Calculated properties

Within GGA-PBE, MoVHf₂Si₄ (Pmmm) is found to have a volume of the conventional unit cell (8 atoms) of 124.9 Å³ and a volume per atom of 15.61 Å³.

Within GGA-PBEsol, Ru₂SrBaO₆ (P6₃/mmc) is found to have a volume of the conventional unit cell (20 atoms) of 256.9 Å³ and a volume per atom of 12.85 Å³.

ReMo₂WS₈ (Imm2) was studied in optB88-vdW, where its volume of the conventional unit cell equals 436.0 Å³, its number of formula units Z equals 2 and its volume per atom equals 18.17 Å³.

Within Stillinger-Weber (force field), ordered ZnSe₀.₅Te₀.₅ (P3m1) is found to have a volume of the conventional unit cell (4 atoms) of 102.6 Å³.